Compound  Symmetry  Functional  Remark  Result
ordered Ba0.5Ca0.5CO3  R3m, rhombohedral  r²SCAN+rVV10  -  cell volume V (hexagonal axes, 30 atoms) 391.2 Å³; volume per atom 13.04 Å³
In2BaP2  R-3m, rhombohedral  PET-OMat-S+D3(BJ) (machine-learned potential)  -  cell volume V (hexagonal axes) 415.2 Å³; number of atoms in the cell 15
VCsS3  C2221, orthorhombic  HSE  -  cell volume V 538.5 Å³; number of formula units Z 4
In4ZnSb5  I-4, tetragonal  r²SCAN+rVV10  -  cell volume V 660.4 Å³; number of formula units Z 2
Sn2ZrHfS8  Pm, monoclinic  SevenNet-0+D3(BJ) (machine-learned potential)  -  cell volume V 262.0 Å³; number of formula units Z 1; volume per atom 21.84 Å³
NaCl-type praseodymium monophosphide  -  MACE-MPA-0 (machine-learned potential)  -  cell volume V (Z = 4) 210.3 Å³; volume per atom 26.29 Å³
ZnPt6Sc  P4/mmm, tetragonal  r²SCAN  -  cell volume V (8 atoms) 122.0 Å³
Al8Mn4Ce  I4/mmm, tetragonal  r²SCAN  -  cell volume V 411.1 Å³; number of atoms in the cell 26; volume per atom 15.81 Å³
ReIrAs2Te2  P-1, triclinic  r²SCAN+rVV10  -  cell volume V (12 atoms) 242.4 Å³
BiAlMg2O6  R3, rhombohedral  GGA-PBEsol  -  cell volume V (hexagonal axes, 30 atoms) 319.9 Å³
Pd2Ni2Co  R3m, rhombohedral  PET-OMat-S (machine-learned potential)  -  cell volume V (hexagonal axes, 15 atoms) 192.3 Å³
indium orthoarsenate  C2221, orthorhombic  MS2  doubtful: it relaxed to a cell whose proportions differ from the given one's by over 8%  cell volume V 345.9 Å³; number of formula units Z 4
Al2Zn4Ag  R-3m, rhombohedral  r²SCAN  -  cell volume V (hexagonal axes) 334.7 Å³; number of formula units Z 3
PtZrPb3S7  I4mm, tetragonal  GGA-PBE  -  cell volume V (24 atoms) 600.2 Å³
KSb  Pnma, orthorhombic  r²SCAN  -  cell volume V 307.4 Å³; number of formula units Z 4
Ba3LiSiTe4I3  P63, hexagonal  HSE  -  cell volume V 931.7 Å³; number of atoms in the cell 24
PdV5  Cmmm, orthorhombic  r²SCAN  -  cell volume V 161.7 Å³; number of formula units Z 2; volume per atom 13.48 Å³
VTa2C2Si  I4mm, tetragonal  MS0  -  cell volume V (Z = 2) 154.4 Å³
AsSb3Se2Te4  R3m, rhombohedral  rVV10  -  cell volume V (hexagonal axes) 930.5 Å³; number of atoms in the cell 30
Cu4Pd7Ti  P-3m1, trigonal  GGA-PBEsol  -  cell volume V 163.5 Å³; number of atoms in the cell 12
Lu2Cl3I3  P-6, hexagonal  GGA-PBEsol  -  cell volume V 260.1 Å³; number of formula units Z 1
Ge4Se3S  R3m, rhombohedral  rev-vdW-DF2  -  cell volume V (hexagonal axes) 560.3 Å³; number of formula units Z 3
Al7Ag5Ba  Imm2, orthorhombic  r²SCAN  -  cell volume V (26 atoms) 485.9 Å³
NbHfSr2O6  P4/mmm, tetragonal  GGA-PBEsol  -  cell volume V 134.1 Å³; number of formula units Z 1
Ir2CoLa6Ba3  P-31m, trigonal  GGA-PBEsol  -  cell volume V 440.5 Å³; number of formula units Z 1; volume per atom 36.71 Å³
lithium vanadium disulfide  C2/m, monoclinic  GGA-PBEsol  -  cell volume V (Z = 2) 118.0 Å³
SiC  Cm  Tersoff (force field)  -  cell volume V (Z = 6) 128.9 Å³; volume per atom 10.74 Å³
tungsten sulfide selenide  C2/m, monoclinic  r²SCAN+D3(BJ)-ATM  -  cell volume V (24 atoms) 470.4 Å³
Hg2Zn2SSe3  R3m, rhombohedral  PET-OMat-S (machine-learned potential)  -  cell volume V (hexagonal axes) 627.6 Å³; number of formula units Z 3
magnesium boronitride  P4/mmm, tetragonal  GGA-PBEsol  -  cell volume V 74.51 Å³; number of formula units Z 1; volume per atom 10.64 Å³
ordered AlP0.5As0.5  Pca21, orthorhombic  PET-OMat-S (machine-learned potential)  -  cell volume V (16 atoms) 324.9 Å³
Al2Mo  Fm-3m, cubic  SevenNet-l3i5 (machine-learned potential)  -  cell volume V (Z = 4) 230.2 Å³